r2SCAN predicts that cobalt rhodite (311) (Fd-3m) (remark: may be polar) has a surface energy of 1.8 J/m2. r2SCAN predicts that K3MnCrO8 (11-20) (R3m) (2 O termination above K3MnCrO4) has a surface energy of 0.3 J/m2. r²SCAN+rVV10 gives CsTmSiS4 (011) (P212121) (S (out of 3 S) termination above half a layer of Tm, S, Si, 2 S (out of 3 S) and Cs) a surface energy of 0.4 J/m2. r2SCAN gives KSrBP2O8 (010) (Cc) a surface energy of 0.7 J/m2. r²SCAN+rVV10 predicts that Mg2HfSn2Se8 (011) (P212121) has a surface energy of 0.5 J/m2. r2SCAN predicts that FeRh2Cd (110) (P4/mmm) has a surface energy of 1.8 J/m2. r2SCAN predicts that the (001) surface of TaCrP (Pnma) (ending in Cr over P) has a surface energy of 2.1 J/m2. HSE12s predicts that the (10-11) surface of AlB2-type TiB2 (P6/mmm) (6.1 Å film) (remark: doubtful: it includes the strain energy of another functional's geometry) has a surface energy of 3.4 J/m2. r2SCAN gives the (110) surface of CaGeO3 perovskite (Pnma) a surface energy of 1.2 J/m2. r2SCAN predicts that Cu6Al19Se32 (101) (P-4) has a surface energy of 0.6 J/m2. r2SCAN gives ordered Mg0.25Zn0.75Se (110) (I-42m) a surface energy of 0.5 J/m2. MACE-MPA-0 (machine-learned potential) gives the (010) surface of BaAs3 (P21/c) (3.9 Å film) a surface energy of 0.4 J/m2. r²SCAN+rVV10 predicts that chalcopyrite copper gallium sulfide (110) has a surface energy of 0.7 J/m2. r2SCAN predicts that the (131) surface of ThHfZrN4 (Cmc21) has a surface energy of 1.5 J/m2. r²SCAN+rVV10 gives the (011) surface of P4S4 (P21/c) a surface energy of 0.2 J/m2. r2SCAN gives ordered Sc0.5Al0.5N (010) (Pmc21) (ScN termination above Al) a surface energy of 1.8 J/m2.